{"formula": "molybdenite (moly disulfide)", "sg": "P63/mmc", "case": "Re-on-Mo substitution (Re_Mo)", "xc": "r²SCAN+rVV10 with HSE06 band edges", "no. of unpaired electrons for defect charge +1": 0.00, "no. of unpaired electrons for defect charge 0": 1, "no. of unpaired electrons for defect charge -1": 0.00}
{"formula": "CaMgGe", "sg": "Pnma", "case": "Co on Mg's site", "xc": "r²SCAN with HSE06 band edges", "remark": "further charges may be stable", "no. of unpaired electrons for defect charge -1": 2}
{"formula": "β-divanadium pentoxide", "sg": "P21/m", "case": "interstitial H atom (H_i)", "xc": "r²SCAN+rVV10 with HSE06 band edges", "remark": "further charges may be stable", "no. of unpaired electrons for defect charge +1": 0.00, "no. of unpaired electrons for defect charge 0": 1}
{"formula": "CdAlSbS", "sg": "R3m", "case": "In on Cd's site", "xc": "r²SCAN+rVV10 with HSE06 band edges", "remark": "further charges may be stable", "no. of unpaired electrons for defect charge +1": 0.00, "no. of unpaired electrons for defect charge 0": 1}
{"formula": "Zn3BeSe4", "sg": "I-42m", "case": "native Zn interstitial (Zn_i)", "xc": "r²SCAN with HSE06 band edges", "no. of unpaired electrons for defect charge +2": 0.00, "no. of unpaired electrons for defect charge +1": 1, "no. of unpaired electrons for defect charge 0": 0.00}
{"formula": "CaFe2O4-type strontium indium oxide", "case": "Co-on-In substitution (Co_In), site 4c at 0.08 0.25 0.89", "xc": "r²SCAN with HSE06 band edges", "remark": "further charges may be stable", "no. of unpaired electrons for defect charge +2": 2, "no. of unpaired electrons for defect charge +1": 1, "no. of unpaired electrons for defect charge -1": 3}
{"formula": "mullite-type Bi2Al4O9", "case": "Pb-on-Bi substitution (Pb_Bi)", "xc": "r²SCAN with HSE06 band edges", "no. of unpaired electrons for defect charge +1": 0.00, "no. of unpaired electrons for defect charge 0": 1, "no. of unpaired electrons for defect charge -1": 0.00}
{"formula": "ordered AgIn0.5Ga0.5Te2", "sg": "I-4", "case": "antisite Ag on the In sublattice (Ag_In)", "xc": "r²SCAN+rVV10 with HSE06 band edges", "remark": "further charges may be stable", "no. of unpaired electrons for defect charge -1": 1, "no. of unpaired electrons for defect charge -2": 0.00}
{"formula": "Ta9VO25", "sg": "I-4", "case": "F-on-O substitution (F_O), site 8g at 0.18 0.78 0.01", "xc": "r²SCAN with HSE06 band edges", "remark": "further charges may be stable", "no. of unpaired electrons for defect charge +1": 0.00, "no. of unpaired electrons for defect charge 0": 1}
{"formula": "enargite-type copper selenophosphate", "case": "Cr-on-Cu substitution (Cr_Cu), site 2a at 0 0.15 0", "xc": "r²SCAN with HSE06 band edges", "no. of unpaired electrons for defect charge 0": 5}
{"formula": "Zn2VN3", "sg": "Cmc21", "case": "Mo on V's site", "xc": "r²SCAN with HSE06 band edges", "remark": "further charges may be stable", "no. of unpaired electrons for defect charge +1": 0.00, "no. of unpaired electrons for defect charge 0": 1}
{"formula": "PdSe2O5", "sg": "C2/c", "case": "F-on-O substitution (F_O), site 8f at 0.13 0.23 0.13", "xc": "r²SCAN+rVV10 with HSE06 band edges", "no. of unpaired electrons for defect charge +1": 0.00, "no. of unpaired electrons for defect charge 0": 1, "no. of unpaired electrons for defect charge -1": 0.00}